DFT results

When the (10-14) face of PbCaTe2 in R-3m (against: Si) is calculated with r²SCAN+rVV10, the surface ionization potential (semilocal DFT) is 4.53 eV and the surface electron affinity χ from a semilocal functional is 2.66 eV.

We ran PET-OMat-S (machine-learned potential) on CsAlC2O6 in R-3 and found that its elastic stiffness coefficient c44 is 14.70 GPa, its ν (Hill average) is 0.282, its aggregate compressional wave velocity VP is 5.357 km/s, its transverse wave speed cT in a polycrystalline solid is 2.952 km/s and its Debye temperature (elastic) is 410.9 K.

We ran HSE06 on MgRh2CoC in P4/mmm (remark: doubtful: the run may have ended in a false, metastable or unconverged electronic or spin state; without LO-TO splitting) and found that its highest phonon wavenumber at q = 0 (without LO–TO splitting) is 548 cm⁻¹.

When CsPt2Al in I-42d is calculated with r²SCAN, the net magnetic moment μ is 0.00 μ_B/atom.

We ran r²SCAN on Pd3Cd in R-3m and found that its DOS near EF (about ±0.4 eV) is 0.801 states/eV per atom and its maximum zone-centre vibrational frequency of the computational cell is 199.0 cm⁻¹.

When Mn incorporated on the Pt sublattice in PtF4 in Fdd2 is calculated with r²SCAN with HSE06 band edges, the zero-phonon energy for hole capture at a centre of charge -1 is 2.86 eV, the relaxation energy for hole capture in charge state -1 is 0.51 eV, the average vibrational quantum for hole capture by a center of charge -1 is 51 meV and the PL peak position for radiative hole capture by the -1 charge state is 2.35 eV.

We ran r²SCAN on ZnC4O4·2H2O in C2/c and found that its B is 24.5 GPa.

When MnTaSi in P-62m is calculated with r²SCAN, the highest magnetic moment on any atom is 2.56 μ_B, the μ_0M_s is 0.00 T, the Fermi-level spin polarization magnitude is 0.00 % and the energy change from FM to the most stable non-FM ordering is -138 meV per magnetic atom.

We ran r²SCAN+U on alpha-MnB2O4 and found that its heat of formation is -2.51 eV per atom.

When a-Ge0.5Te0.3Se0.2 is calculated with r²SCAN+rVV10 (remark: a learned potential made the glass), the harmonic lattice specific heat CV at 500 K is 0.272 J/(g K) and the harmonic lattice specific heat CV at 600 K is 0.273 J/(g K).

When the ScSi/AlGaN2(000-1) interface is calculated with r²SCAN, the interface energy E_int is -0.74 J/m².

When Pb3CdSe3Te in R3m is calculated with SevenNet-l3i5 (machine-learned potential), the bulk modulus K is 20 GPa.

When BeY3Ge2 in Pnma is calculated with r²SCAN+rVV10, the shear modulus μ is 59 GPa and the elastic modulus (E) is 141 GPa.

We ran PBEsol on ordered CrFe2Al0.5Ga0.5 in P-4m2 (remark: doubtful) and found that its computed bandgap energy is 0.00 eV.

When LiCaGe in Pnma is calculated with r²SCAN, the DOS(EF) is 0.58 per eV per atom.

We ran PBEsol on SnAgNi2 in Cmcm and found that its DOS near EF (about ±0.2 eV) is 0.552 states/eV per atom, its GH is 37.92 GPa, its Young's modulus E in the Hill approximation is 105.0 GPa, its ν (Hill average) is 0.385, its aggregate compressional wave velocity VP is 4.492 km/s and its transverse wave speed cT in a polycrystalline solid is 1.942 km/s.

When ReMg2LiN4 in Pmn21 is calculated with r²SCAN+SOC, the r2SCAN-calculated gap including spin-orbit effects is 3.17 eV.

When ordered RhAsSe0.5S0.5 in P21 is calculated with HSE06, the heat of formation is -0.82 eV per atom.

We ran r²SCAN on Sn2Au in I4/mcm and found that its DOS(EF) is 0.35 per eV per atom.

We ran r²SCAN+rVV10 on CuBa2 in I4/mmm and found that its reflectance at 450 nm is 36 %, its reflectance at 550 nm is 38 %, its reflectance at 633 nm is 50 % and its reflectance at 650 nm is 54 %.

We ran r²SCAN on Ga3ZnCu12 in P4/mmm and found that its elastic stiffness C11 is 174 GPa, its elastic stiffness C12 is 130 GPa, its elastic stiffness C13 is 141 GPa, its elastic stiffness C33 is 169 GPa, its elastic stiffness C44 is 84.8 GPa and its elastic stiffness C66 is 79.9 GPa.

We ran HSE06 on W incorporated on the Hf site in a-Hf0.1667Si0.1667O0.6667 (site average) (remark: this method failed its lab check; a learned potential made the glass) and found that its trap level Et − Ev (+2/+1) is 2.72 eV, its trap depth Ec − Et (+2/+1) is 3.22 eV, its trap level Et − Ev (+1/0) is 3.69 eV, its trap depth Ec − Et (+1/0) is 2.25 eV, its trap level Et − Ev (0/−1) is 4.69 eV and its trap depth Ec − Et (0/−1) is 1.25 eV.

We ran rMS-RPBEl on Nb8MoW in P-1 (remark: doubtful: it includes the strain energy of another functional's geometry) and found that its mixing energy relative to Nb4Mo and Nb4W in the I4/m structure is 0.258 meV per atom.

When MgRuF6 in P-31c is calculated with r²SCAN, the energy above the ground-state hull is 9 meV per atom, the energy of cohesion is 4.34 eV per atom and the ρ is 4.10 g/cc.

When Pt2CrV in P4/mmm is calculated with r²SCAN, the local magnetic moment on V is -1.61 μ_B and the local magnetic moment on Cr is 2.88 μ_B.

When Al2BaS4 in I422 is calculated with PBEsol, the volume is 24.7 Å³ per atom.

When Cr5CsS8 in C2/m (for T = 300 K) is calculated with r²SCAN, the median vg of heat-carrying phonons along the κ_max direction is 2.2 km/s and the median τ of heat-carrying phonons along the κ_max direction is 7.1 ps.

We ran r²SCAN+rVV10 on CsK2Tl3I6 in C2/m and found that its volume is 44.8 Å³ per atom.

We ran HSE06 on ullmannite-type IrSbSe in P213 and found that its computed direct gap Eg^dir is 2.07 eV.

We ran r²SCAN+U+rVV10 on V3OF11 in P21 and found that its heat of formation is -2.87 eV per atom.

When NaLa2(CO3)3F in P-6m2 is calculated with r²SCAN, the valence-band hole effective mass within the ab plane is 1.4 m0.

When ordered In0.6Ga0.2Al0.2P in R3m is calculated with PET-MAD-S 1.6 (machine-learned potential), the lowest optical phonon frequency at Γ (imaginary shown as negative) is 43.17 cm⁻¹.